Mn₂Pd₉Zn (P4/mmm, No. 123) by DFT (r2SCAN) => absolute value of the nuclear quadrupole coupling constant of zinc 0.173 MHz, highest nuclear quadrupole resonance frequency of zinc 0.052 MHz
MgFe₄P₁₂O₃₆ (P1, No. 1) by r2SCAN+U => electronic density of states at the Fermi level N(EF) 0.27 per eV per atom